Cs2GaVBr6 (Fm-3m)
functional: HSE
magnitude of the largest V magnetic moment within atomic spheres: 1.88 μ_B

ZnZrTe3 (Pm)
functional: r2SCAN+rVV10
net spin moment: 0.0 μB per atom

KNaTeO3·3H2O (P31c), n-type carriers
functional: HSE06 + spin-orbit coupling
peak relaxation-time-normalized power factor at room temperature: 12 ×10¹⁰ W/(m K² s)
peak relaxation-time-normalized power factor at 600 K: 19 ×10¹⁰ W/(m K² s)
peak relaxation-time-normalized power factor at 900 K: 21 ×10¹⁰ W/(m K² s)

ordered AgIn0.5Ga0.5Te2 (I-4), (0 0 1) face, terminated by half a plane of Te over AgGa and, on the other side, terminated by half a plane of Te over AgIn
functional: r2SCAN+rVV10
average surface energy: 0.58 J/m²
average isotropic surface stress (positive = tensile): 0.7 N/m